r2SCAN+U run on RbMnF3 (space group P63/mmc) finished: cell volume V (Z = 6) = 477.3 Å³
PBEsol run on Cd₂GaNO₂ (space group Cmc2₁) finished: cell volume V = 344.7 Å³, number of atoms in the cell = 24, volume per atom = 14.36 Å³
r²SCAN run on LuYGaSbO₇ (space group Imma) finished: cell volume V (Z = 4) = 521.4 Å³, volume per atom = 11.85 Å³
r2SCAN+rVV10 run on Cs2HgBe11NiHf12Te12 (space group P1) finished: cell volume V = 933.3 Å³, number of formula units Z = 1
r²SCAN run on Ca₃Y (space group Cmmm) finished: cell volume V (Z = 2) = 318.3 Å³
PBEsol run on wurtzite GaN (space group P63mc) finished: cell volume V (Z = 2) = 45.49 Å³, volume per atom = 11.37 Å³
r²SCAN run on Y₂Pd₅Si₂ (space group P4/mmm) finished: cell volume V = 153.5 Å³, number of atoms in the cell = 9, volume per atom = 17.05 Å³
r2SCAN+rVV10 run on CuAu₂NbTe₄ (space group P4̄2m) finished: cell volume V = 227.1 Å³, number of atoms in the cell = 8